DFT results

Calculations on Ag2ZnSnTe4 (space group I-4) with DFT (PBEsol) yield a unit cell volume (Z = 2) of 498.7 Å³. Calculations on rhombohedral Br6 Cs1 In2 Np1 (space group No. 146) with r2SCAN+U yield a unit cell volume (hexagonal axes) of 1276 Å³ and a number of atoms in the cell of 30. With SevenNet-0 (machine-learned potential), we obtain for CsHSO4 (space group P21/c) a unit cell volume of 490.5 Å³ and a number of formula units Z of 4. With rVV10, we obtain for InTe (space group Fm-3m) a cell volume V of 251.8 Å³ and a number of atoms in the cell of 8. With RPBE, we obtain for trigonal Hf1 Mo1 N3 Ti1 (space group No. 156) a unit cell volume of 64.38 Å³ and a number of formula units Z of 1. With r2SCAN meta-GGA, we obtain for trigonal F5 K1 Sn2 (space group No. 143) a unit cell volume (24 atoms) of 444.0 Å³. With DFT (PBEsol), we obtain for orthorhombic ordered Ta$_{0.5}$Nb$_{0.5}$W (space group No. 44) a volume of the unit cell of 132.1 Å³ and a number of atoms in the cell of 8. With PET-OMAD-S (machine-learned potential), we obtain for rhombohedral Cs1 Rh1 S2 (space group No. 160) a conventional cell volume (hexagonal axes) of 258.9 Å³ and a number of atoms in the cell of 12.